DFT results

When Ag5Mn3Cl16 (Cm) is calculated with r²SCAN+U+rVV10, the distance to the convex hull is 25 meV atom⁻¹, the density of states at the Fermi energy is 0.34 per eV per atom, the band value of the electronic specific heat coefficient is 19.4 mJ/(mol K²) and the ρ is 3.79 g/cc. When CGaMo2 (No. 187) (+1.5% shear deformation between [1-100] and [11-20]) is calculated with PBEsol+DMFT, the electronic heat capacity coefficient is 6.100 mJ/(mol K²). When Pd4Ru (No. 87) is calculated with r2SCAN, the distance to the convex hull is 114 meV atom⁻¹, the atomization energy per atom is 4.43 eV/atom, the density of states at the Fermi energy is 1.04 per eV per atom, the band value of the electronic specific heat coefficient is 12.25 mJ/(mol K²) and the ρ is 11.78 g/cc. When Ba2Ni(OH)6 (P21/c) is calculated with r²SCAN+U, the constant-volume heat capacity (Cv, 50 K) is 50 J/(mol K), the constant-volume heat capacity (Cv, 100 K) is 114 J/(mol K), the constant-volume heat capacity (Cv, 200 K) is 196 J/(mol K), the constant-volume heat capacity (Cv, 298 K) is 243 J/(mol K), the constant-volume heat capacity (Cv, 600 K) is 297 J/(mol K) and the constant-volume heat capacity (Cv, 1000 K) is 321 J/(mol K). We ran r2SCAN on BaO3 (No. 41) and found that its constant-volume heat capacity (Cv, 50 K) is 24.0 J/(mol K), its constant-volume heat capacity (Cv, 100 K) is 48.0 J/(mol K), its constant-volume heat capacity (Cv, 200 K) is 70.0 J/(mol K), its constant-volume heat capacity (Cv, 298 K) is 80.4 J/(mol K), its constant-volume heat capacity (Cv, 600 K) is 93.2 J/(mol K) and its constant-volume heat capacity (Cv, 1000 K) is 97.2 J/(mol K). When Ca2LaPt2PdGe3 (Amm2) is calculated with PBEsol+DMFT, the electronic heat capacity coefficient is 11.313 mJ/(mol K²). When Ag6Ca3Sn5 (No. 71) (element: Ca) is calculated with a learned potential, harmonic, on a structure that the potential relaxed and DFT didn't, the ω_upper/ω_lower of the lowest phonon gap (MLIP, 1 if none) is 1, the EZP (ML potential) is 20.6 meV atom⁻¹, the harmonic lattice entropy at 298 K from ML force field phonons is 609 J/(mol K), the centroid of the Ca partial VDOS from a machine-learned force field (MLFF) is 145 cm-1 and the one-dimensional root-mean-square displacement of calcium at 298 K (MLIP) is 0.113 Å. When PbFCl-type ClOPr is calculated with r2SCAN, the constant-volume heat capacity (Cv, 50 K) is 16.5 J/(mol K), the constant-volume heat capacity (Cv, 100 K) is 37.8 J/(mol K), the constant-volume heat capacity (Cv, 200 K) is 57.6 J/(mol K), the constant-volume heat capacity (Cv, 298 K) is 65.7 J/(mol K), the constant-volume heat capacity (Cv, 600 K) is 72.3 J/(mol K) and the constant-volume heat capacity (Cv, 1000 K) is 73.8 J/(mol K). We ran r2SCAN on BaO5Sr2Ti (No. 71) and found that its constant-volume heat capacity (Cv, 50 K) is 38.7 J/(mol K), its constant-volume heat capacity (Cv, 100 K) is 94.5 J/(mol K), its constant-volume heat capacity (Cv, 200 K) is 160.2 J/(mol K), its constant-volume heat capacity (Cv, 298 K) is 189.0 J/(mol K), its constant-volume heat capacity (Cv, 600 K) is 214.2 J/(mol K) and its constant-volume heat capacity (Cv, 1000 K) is 220.5 J/(mol K). When FeLa6Pd2 (No. 14) is calculated with r2SCAN, the distance to the convex hull is 110 meV atom⁻¹, the atomization energy per atom is 4.34 eV/atom, the density of states at the Fermi energy is 0.98 per eV per atom, the band value of the electronic specific heat coefficient is 20.70 mJ/(mol K²) and the ρ is 6.67 g/cc. When B4Co3Fe (No. 6) ([010] axis strained uniaxially by -0.75%) is calculated with PBEsol+DMFT, the electronic heat capacity coefficient is 30.424 mJ/(mol K²). When AsFeNi (No. 189) is calculated with PBEsol+DMFT (remark: not the ground state), the electronic heat capacity coefficient is 40.23 mJ/(mol K²). When CsCuSe3Zr (No. 63) is calculated with r²SCAN, harmonic, the ω_upper/ω_lower of the lowest phonon gap (r2SCAN, 1 if none) is 1, the zero-point energy (r2SCAN) is 23.2 meV atom⁻¹ and the r2SCAN vibrational entropy at 298 K is 249.0 J/(mol K). When Cu2In4La3 (No. 12) is calculated with r2SCAN, the distance to the convex hull is 17 meV atom⁻¹, the atomization energy per atom is 3.76 eV/atom, the density of states at the Fermi energy is 0.63 per eV per atom, the band value of the electronic specific heat coefficient is 13.50 mJ/(mol K²) and the ρ is 7.13 g/cc. As measured, Ba2Cu3O7Y (Pmmm) has a Sommerfeld coefficient of 17.9 mJ/(mol K²) (normal state, above Tc; optimal oxygen content, O7-δ) and a density of 6.383 g/cm³ (X-ray density). When Y-123 (Ba2Cu3O7Y) is calculated with r2SCAN, the distance to the convex hull is 9 meV atom⁻¹, the atomization energy per atom is 5.12 eV/atom, the density of states at the Fermi energy is 0.19 per eV per atom, the band value of the electronic specific heat coefficient is 6.0 mJ/(mol K²) and the ρ is 6.43 g/cc. In the lab, Pd3Sn (Pm-3m) shows a linear thermal expansion coefficient of 12.8 10⁻⁶/K (293 K). We ran PET-OMAD-S (machine-learned potential) on L12 Pd3Sn (No. 221) (remark: doubtful: differences from other cells or methods may come from unequal k-meshes, smearings or other settings) and found that its directionally averaged linear coefficient of thermal expansion (CTE) at 300 K is 12.93 10⁻⁶/K, its heat-capacity-weighted average of the mode Grüneisen parameters at 300 K is 2.482, its CP(T = 300 K) is 99.04 J/(mol K) and its entropy at 298.15 K is 152.40 J/(mol K).